Computed values

| Compound | Space group | Functional | Remark | Result |
|---|---|---|---|---|
| Na2InSbS4 | R-3m | r2SCANh | - | volume of the unit cell (hexagonal axes) 522.7 Å³; number of formula units Z 3 |
| Cs2NaLi2Br5 | C2/m | PET-OMat-S+D3(BJ) (machine-learned potential) | - | unit cell volume (20 atoms) 632.7 Å³ |
| Ni1 O3 Zn2 | P3̄m1, trigonal | PET-OMat-S (machine-learned potential) | - | unit cell volume 59.53 Å³; number of formula units Z 1 |
| Mg1 O6 Os2 | P321, trigonal | HSE06 | - | volume of the conventional unit cell 276.2 Å³; number of atoms in the cell 27 |
| Y2Be2GeO7 | P-421m | r²SCAN | - | unit cell volume 261.6 Å³; number of formula units Z 2; volume per atom 10.90 Å³ |
| P4 Ta3 Ti1 | Pm3̄m, cubic | PBE | - | volume of the unit cell 128.9 Å³; number of atoms in the cell 8; volume per atom 16.11 Å³ |
| Hg3 In1 Ni1 | R3̄m, rhombohedral | r²SCAN | - | volume of the conventional unit cell (hexagonal axes, 15 atoms) 334.5 Å³ |
| Cu2 Ge1 S3 | Imm2, orthorhombic | optPBE-vdW | - | unit cell volume (Z = 2) 231.2 Å³; volume per atom 19.27 Å³ |
| Fe6 Hf2 Ta5 | R3̄m, rhombohedral | r²SCAN | - | unit cell volume (hexagonal axes, 39 atoms) 594.0 Å³; volume per atom 15.23 Å³ |
| N4 Ti3 | Pnma, orthorhombic | PBEsol | - | volume of the unit cell (28 atoms) 273.2 Å³ |
| AlB4As5 | R3m | GFN1-xTB (tight binding) | - | unit cell volume (hexagonal axes, 30 atoms) 437.8 Å³; volume per atom 14.59 Å³ |
| Al1 Ir1 Nb1 Ni1 | F4̄3m, cubic | PET-OMat-S (machine-learned potential) | - | unit cell volume (Z = 4) 234.0 Å³ |
| Ge1 N4 Si1 Zn2 | P2₁, monoclinic | r²SCAN | - | unit-cell volume 173.3 Å³; number of formula units Z 2; volume per atom 10.83 Å³ |
| In1 Te1 | P6̄m2, hexagonal | PBE+D4 | - | cell volume (Z = 4) 283.7 Å³ |
| Ga4 In1 P2 Sb3 | Imm2, orthorhombic | PET-MAD-S 1.6 (machine-learned potential) | - | conventional cell volume 522.1 Å³; number of atoms in the cell 20 |
| CaMnBiBr | Pmm2 | MACE-MPA-0 (machine-learned potential) | not the ground state; doubtful: it relaxed to a cell whose proportions differ from the given one's by over 8% | unit cell volume (4 atoms) 120.4 Å³ |
| As4 B1 Ga2 In1 | R3m, rhombohedral | HISS | - | unit-cell volume (hexagonal axes) 515.1 Å³; number of formula units Z 3 |
| Na2Pb | Cmcm | r²SCAN | - | conventional cell volume (Z = 4) 338.4 Å³; volume per atom 28.20 Å³ |
| C1 Pt2 Y6 | P2₁/c, monoclinic | HSE06 | - | cell volume V (Z = 2) 445.3 Å³; volume per atom 24.74 Å³ |
| S1 Se5 Sn2 Ti1 | P3m1, trigonal | r2SCAN+rVV10 | - | unit-cell volume (Z = 1) 221.0 Å³ |
| Hg2 Mg2 Se3 Te1 | R3m, rhombohedral | PBE | - | volume of the conventional unit cell (hexagonal axes) 749.0 Å³; number of formula units Z 3 |
| F4 Li1 Rh1 | Cmmm, orthorhombic | rVV10 | - | volume of the unit cell (Z = 2) 137.0 Å³ |
| layered LiCrO2 | R-3m | r2SCAN+U | - | unit cell volume (hexagonal axes) 104.8 Å³; number of atoms in the cell 12 |
| Ga1 In3 O6 | R3̄, rhombohedral | PBE | - | volume of the unit cell (hexagonal axes) 387.8 Å³; number of formula units Z 3; volume per atom 12.93 Å³ |